DFT results

compound; space group; functional; remark; direct absorption edge (α = 1 μm⁻¹) [eV]; computed offset of the absorption onset above the band gap [eV]; direct absorption edge (α = 10 μm⁻¹) [eV]; direct absorption coefficient at 589 nm [per μm]; ideal PCE at 0.5 μm absorber thickness (direct transitions only) [%]
LiPaF6; R-3; r2SCAN shifted to the HSE06 gap; -; 6.85; 0.16; 7.55; 0.00; 0.0
Ba2FeInO5; Imma; r2SCAN+U shifted to the HSE06 gap; -; 3.89; 0.77; 4.16; 0.00; 0.3
CsRb2PuF6; P21/c; r2SCAN shifted to the HSE06 gap; -; 5.46; 2.17; 9.44; 0.00; 0.1
K2NaBiBr6; P21/c; r2SCAN shifted to the HSE06 gap + SOC; -; 3.30; 0.01; 3.32; 0.00; 2.3
Rb3BaMg2H9; P-3m1; r2SCAN shifted to the HSE06 gap; -; 3.59; 0.20; 4.49; 0.00; 1.1
RbCuCl3; C2/c; r2SCAN shifted to the HSE06 gap; -; 2.82; 0.05; 3.09; 0.00; 6.7
RbCO; I4/mmm; r2SCAN shifted to the HSE06 gap; -; 4.65; 1.14; 5.51; 0.00; 0.2
PmGdO2I2; P4mm; r2SCAN+rVV10 shifted to the HSE06 gap; 4f levels left out; 4.64; 0.09; 5.30; 0.00; 0.0
BaYCl5; C2/c; r2SCAN+rVV10 shifted to the HSE06 gap; -; 5.76; 0.19; 5.84; 0.00; 0.0
KTl2BiBr6; R3; r2SCAN shifted to the HSE06 gap + SOC; -; 3.05; 0.00; 3.22; 0.00; 4.0
NaGdMo2O8; I-4; r2SCAN shifted to the HSE06 gap; -; 4.86; 0.17; 5.21; 0.00; 0.0
Li5ReN4; Pmmn; r2SCAN shifted to the HSE06 gap; -; 4.30; 0.22; 4.48; 0.00; 0.0
KNaHfF6; P-31c; r2SCAN shifted to the HSE06 gap; -; 9.60; 0.19; 10.15; 0.00; 0.0
Cs3CdMn2Cl9; P-3m1; r2SCAN+U+rVV10 shifted to the HSE06 gap; -; 4.43; 0.33; 5.13; 0.00; 0.0
TlSnF7; P21/c; r2SCAN shifted to the HSE06 gap; -; 4.32; 0.13; 5.20; 0.00; 0.0
CsRbHBr3; Cmcm; r2SCAN+rVV10 shifted to the HSE06 gap; -; 5.21; 0.09; 6.20; 0.00; 0.0
Fr2MgF4; I4/mmm; r2SCAN shifted to the HSE06 gap + SOC; -; 7.31; 0.06; 8.20; 0.00; 0.0
CdSeO4; Pmn21; r2SCAN shifted to the HSE06 gap; -; 4.74; 0.53; 5.58; 0.00; 0.0
C14H14CuN2O6; P-1; r2SCAN+rVV10 shifted to the HSE06 gap; -; 3.86; 0.00; 6.25; 0.00; 0.1
Ca2MnO3Cl; P4/nmm; r2SCAN+U+rVV10 shifted to the HSE06 gap; -; 3.76; 0.87; 4.50; 0.00; 0.6
BaCO3; C2/c; r2SCAN shifted to the HSE06 gap; -; 7.12; 0.78; 7.86; 0.00; 0.0
NdDyH2I4; P-6m2; r2SCAN+rVV10 shifted to the HSE06 gap; 4f levels left out; 3.78; 0.24; 4.13; 0.00; 0.3
CuZn11Mo12O48; P1; r2SCAN shifted to the HSE06 gap; -; 4.84; 0.79; 6.50; 0.00; 0.0
beta-Ca(BH4)2; P42/m; r2SCAN shifted to the HSE06 gap; -; 6.83; 0.26; 7.14; 0.00; 0.0